First-principles data

YAuP2 (space group I-4m2)
functional: DFT (r2SCAN)
unit-cell volume: 159.4 Å³
number of formula units Z: 2

Ta5Mn4Ir (space group P4/mmm)
functional: hybrid DFT (HSE06)
unit-cell volume (10 atoms): 145.0 Å³
volume per atom: 14.50 Å³

In2ZnZrN4 (space group Pm)
functional: DFT (r2SCAN)
unit-cell volume: 117.4 Å³
number of atoms in the cell: 8
volume per atom: 14.68 Å³

Y9Bi5O5 (space group P4/n)
functional: r²SCAN+rVV10
unit-cell volume (Z = 2): 877.0 Å³

KNaZnO2 (space group C2/c)
functional: r²SCAN+rVV10
unit-cell volume (20 atoms): 294.2 Å³
volume per atom: 14.71 Å³

Nowotny–Juza LiMgAs
functional: hybrid DFT (HSE06)
unit-cell volume: 234.2 Å³
number of atoms in the cell: 12
volume per atom: 19.52 Å³

ZrAuSn2 (space group P4/mmm)
functional: DFT (r2SCAN)
unit-cell volume: 85.00 Å³
number of formula units Z: 1
volume per atom: 21.25 Å³

Nb2Ru3Zn (space group Cmmm)
functional: DFT (r2SCAN)
unit-cell volume (Z = 2): 179.6 Å³

La2YNi2 (space group Cmmm)
functional: MACE-MPA-0 (machine-learned potential)
unit-cell volume (10 atoms): 251.1 Å³

Ti3Ru (space group Pm-3n)
functional: DFT (PBEsol)
unit-cell volume (8 atoms): 121.4 Å³

SrPdAuAsSb (space group P4/nmm)
functional: MACE-MPA-0 (machine-learned potential)
unit-cell volume: 235.3 Å³
number of atoms in the cell: 10

Ga3AlP4 (space group P3m1)
functional: PBEsol+D3
unit-cell volume: 162.5 Å³
number of formula units Z: 1
volume per atom: 20.31 Å³